Simulation summary

Q: What does r2SCAN+rVV10 and r2SCAN give for As2SO6 (P2_12_12, #18)?
A: The strongest Raman line is 258 cm-1, the strongest Raman line percent of area is 22, the strongest Raman line efficiency is 220 ×10⁻⁹ per cm per sr, the total Raman efficiency is 1000 ×10⁻⁹ per cm per sr and the mean electronic permittivity is 3.28.